DFT results

film of ZnCr2O4(110) on InP(110) by r2SCAN+rVV10 with HSE06 band edges => valence offset (film less substrate) -0.954 eV, conduction offset (film less substrate) 1.92 eV